Calculated properties

[MS-PBEl] tetragonal Hf5Hg (space group P4/mmm): cell volume = 129.1 Å³, number of formula units Z = 1
[GGA-PBEsol] Cs2ClI (space group R-3m): cell volume (hexagonal axes, 12 atoms) = 589.8 Å³
[MACE-MPA-0 (machine-learned potential)] hexagonal CuAl (space group P6/mmm): cell volume = 93.59 Å³, number of formula units Z = 3
[PET-OMat-S (machine-learned potential)] tetragonal Zr2Co (space group I4/mcm): cell volume = 222.1 Å³, number of formula units Z = 4
[r²SCAN] tetragonal Ru2VO6 (space group P42/mnm): cell volume (Z = 2) = 182.5 Å³, volume per atom = 10.14 Å³
[sX-LDA] LiZn2AlSe4 (space group I-4): cell volume = 352.2 Å³, number of atoms in the cell = 16
[MACE-MPA-0 (machine-learned potential)] trigonal carborundum (SiC) (space group P3m1) (remark: doubtful: it relaxed to a cell whose proportions differ from the given one's by over 8%): cell volume = 85.24 Å³, number of atoms in the cell = 8, volume per atom = 10.66 Å³
[GGA-PBEsol] Sc4Ag2MgAl (space group R-3m): cell volume (hexagonal axes, Z = 3) = 482.3 Å³
[GGA-PBEsol] rhombohedral In2Al3P4As (space group R3m): cell volume (hexagonal axes) = 685.0 Å³, number of atoms in the cell = 30
[PET-OMat-S (machine-learned potential)] monoclinic Mg2CdHg2S2Te3 (space group Cm): cell volume = 622.3 Å³, number of atoms in the cell = 20
[HSE] monoclinic Ga3Al2N4P (space group Cm): cell volume = 247.6 Å³, number of formula units Z = 2
[r2SCAN+U+rVV10] o-lithium manganese dioxide: cell volume (8 atoms) = 72.72 Å³
[GGA-PBE] hexagonal Au2AgSn (space group P-6m2): cell volume = 90.68 Å³, number of atoms in the cell = 4
[r²SCAN] PuTa4S8 (space group C2/m): cell volume = 553.3 Å³, number of formula units Z = 2
[GGA-PBEsol] B2 TaRu: cell volume = 30.97 Å³, number of formula units Z = 1
[SOGGA11] orthorhombic TiPtPd2 (space group Cmcm): cell volume = 242.4 Å³, number of formula units Z = 4
[r²SCAN] monoclinic Ni4ZnSb (space group C2/m): cell volume (12 atoms) = 148.5 Å³, volume per atom = 12.37 Å³
[r2SCAN+D3(BJ)] monoclinic C2H3AuClN (space group P21/m): cell volume (16 atoms) = 219.8 Å³
[PBE+D3(BJ)] ZrI4 (space group C2/c): cell volume (20 atoms) = 785.6 Å³, volume per atom = 39.28 Å³
[GGA-PBEsol] monoclinic CoCuCr2O8 (space group C2/m): cell volume = 267.8 Å³, number of atoms in the cell = 24, volume per atom = 11.16 Å³
[r²SCAN] cubic Dy3Ni6Al2 (space group Im-3m): cell volume = 693.0 Å³, number of formula units Z = 4, volume per atom = 15.75 Å³
[GGA-PBEsol] rhombohedral BiGaO3 (space group R3c): cell volume (hexagonal axes) = 361.2 Å³, number of atoms in the cell = 30
[rev-vdW-DF2] monoclinic HfSnS2Se2 (space group P2/m): cell volume (Z = 1) = 146.2 Å³, volume per atom = 24.37 Å³
[GGA-PBEsol] Nb2CrRu (space group Fm-3m): cell volume = 238.3 Å³, number of formula units Z = 4
[PET-MAD-S 1.6 (machine-learned potential)] orthorhombic HfZr2CN2 (space group Immm): cell volume = 147.5 Å³, number of atoms in the cell = 12, volume per atom = 12.29 Å³
[MACE-MPA-0 (machine-learned potential)] cubic Pt3Si (space group Pm-3m): cell volume = 59.07 Å³, number of formula units Z = 1
[OFR2] tetragonal Lu2ScInO (space group P4/mmm): cell volume = 93.63 Å³, number of atoms in the cell = 5
[r²SCAN] tetragonal ordered Rb0.5K1.5Se (space group P-4m2): cell volume = 235.7 Å³, number of atoms in the cell = 6, volume per atom = 39.29 Å³
[GGA-PBEsol] trigonal KCdLuH6 (space group P3m1): cell volume (9 atoms) = 95.49 Å³
[HISS] tetragonal ScMn2Ga4 (space group I4/mmm) (remark: doubtful): cell volume (Z = 2) = 238.0 Å³, volume per atom = 17.00 Å³
[GGA-PBE] TaWN2 (space group Imm2): cell volume = 85.16 Å³, number of formula units Z = 2
[LDA] TiIrSi2 (space group P4/mmm): cell volume = 53.26 Å³, number of formula units Z = 1